Simulation summary

crystal & symmetry & functional & result \\
\hline
ZrNiP2 & P4/nmm & r²SCAN & mean on site force constant (Zr) 165 N/m; mean on site force constant (Ni) 150 N/m; mean on site force constant (P) 156 N/m \\
A15 Cr₃Ge & - & r²SCAN & mean on site force constant (Cr) 158 N/m; mean on site force constant (Ge) 178 N/m \\
divanadium phosphide & #62 & r²SCAN & mean on site force constant (V) 198 N/m; mean on site force constant (P) 251 N/m \\
RuB2 & Pmmn & r²SCAN & mean on site force constant (Ru) 344 N/m; mean on site force constant (B) 240 N/m \\
Zn₃Mn₉O₁₆ & #115 & r2SCAN+U & mean on site force constant (Zn) 154 N/m; mean on site force constant (Mn) 309 N/m; mean on site force constant (O) 208 N/m \\
magnesium fluorosulfate & #147 & r2SCAN+rVV10 & mean on site force constant (Mg) 167 N/m; mean on site force constant (S) 1355 N/m; mean on site force constant (O) 430 N/m; mean on site force constant (F) 230 N/m \\
potassium calcium carbonate fluoride & #187 & r²SCAN & mean on site force constant (K) 46 N/m; mean on site force constant (Ca) 127 N/m; mean on site force constant (C) 922 N/m; mean on site force constant (O) 387 N/m; mean on site force constant (F) 69 N/m \\
Pd₂B & #58 & r²SCAN & mean on site force constant (Pd) 152 N/m; mean on site force constant (B) 172 N/m \\
1T-hafnium diselenide & - & r2SCAN+rVV10 & mean on site force constant (Hf) 161 N/m; mean on site force constant (Se) 124 N/m \\
AgCuGa2Te2Se2 & C2 & r2SCAN+rVV10 & mean on site force constant (Ag) 59 N/m; mean on site force constant (Cu) 60 N/m; mean on site force constant (Ga) 135 N/m; mean on site force constant (Te) 137 N/m; mean on site force constant (Se) 126 N/m \\
PdTiF₆ & #148 & r²SCAN & mean on site force constant (Pd) 217 N/m; mean on site force constant (Ti) 463 N/m; mean on site force constant (F) 130 N/m \\
PdGa & P213 & r²SCAN & mean on site force constant (Pd) 121 N/m; mean on site force constant (Ga) 108 N/m \\